{"formula": "Er2CdS4 spinel", "xc": "r2SCAN", "unit cell volume (Z = 8) [Å³]": 1385}
{"formula": "monoclinic Ga2 Ge1 Si1 Y3", "sg": "Cm", "xc": "HSE06", "cell volume V (Z = 2) [Å³]": 306.0}
{"formula": "tetragonal Bi1 Ca1 Mg1", "sg": "I4/mmm", "xc": "PET-OMat-S (machine-learned potential)", "cell volume V (12 atoms) [Å³]": 345.0}
{"formula": "tetragonal Ag1 Ga4 In1 S4 Se4", "sg": "P-42m", "xc": "PBEsol", "volume of the conventional unit cell (Z = 1) [Å³]": 326.9}
{"formula": "orthorhombic Rh1 Te3", "sg": "Pnnm", "xc": "PBEsol", "unit-cell volume (Z = 4) [Å³]": 399.7}
{"formula": "rhombohedral As7 B1 Ga5 In1", "sg": "R3m", "xc": "r2SCAN", "volume of the unit cell (hexagonal axes) [Å³]": 935.4, "number of atoms in the cell": 42, "volume per atom [Å³]": 22.27}
{"formula": "hexagonal C1 In1 Nb1 Ta1", "sg": "P63/mmc", "xc": "r2SCAN", "unit-cell volume [Å³]": 258.4, "number of atoms in the cell": 16}
{"formula": "monoclinic Hf1 S2 Se2 Zr1", "sg": "Cm", "xc": "PET-OMAD-S+D3(BJ) (machine-learned potential)", "unit cell volume [Å³]": 257.5, "number of formula units Z": 2}
{"formula": "tetragonal Al1 O1", "sg": "I4/mmm", "xc": "LDA", "unit cell volume (8 atoms) [Å³]": 100.4}
{"formula": "Ca5NiCu4", "sg": "P21/m", "xc": "PBE", "volume of the conventional unit cell [Å³]": 471.4, "number of atoms in the cell": 20}
{"formula": "GaAl2Sb3", "sg": "Imm2", "xc": "r2SCAN", "cell volume V [Å³]": 352.2, "number of formula units Z": 2, "volume per atom [Å³]": 29.35}
{"formula": "Nb6SnPb", "sg": "Pm-3", "xc": "r²SCAN+rVV10", "conventional cell volume [Å³]": 150.0, "number of formula units Z": 1}